AgSr3O4 [P4/mmm]
functional: r²SCAN
log moment slope with log volume: 0.29
hydrostatic bulk modulus: 94.3 GPa

IrTiBa4O8 [Cmmm]
functional: HSE
theoretical band gap: 1.40 eV

C16H11N5S2 [P-1]
functional: r²SCAN+rVV10 shifted to the HSE06 gap
refractive index at long wavelengths: 2.00
electronic permittivity: 4.01
refractive index at 589 nm: 2.15
birefringence at long wavelengths: 0.609
birefringence at 589 nm: 0.836
onset of direct absorption at 1 per μm: 2.84 eV

AgCu2MgO10Se2 [P1]
functional: r²SCAN
volume: 13.3 Å³ per atom